Formula & Space group & Theory & Result \\
\hline
SrAl$_{2}$Si$_{2}$ & #62 & r2SCAN & interband part of Im ε(ω) at a photon energy of 3 eV 29; interband part of Im ε(ω) at a photon energy of 5 eV 7.5 \\
Ti$_{3}$Ir$_{4}$Zn & #51 & r2SCAN & interband part of Im ε(ω) at a photon energy of 0.5 eV 49; interband part of Im ε(ω) at a photon energy of 0.75 eV 32; interband part of Im ε(ω) at a photon energy of 1 eV 30; interband part of Im ε(ω) at a photon energy of 1.25 eV 27; interband part of Im ε(ω) at a photon energy of 1.5 eV 24; interband part of Im ε(ω) at a photon energy of 2 eV 25 \\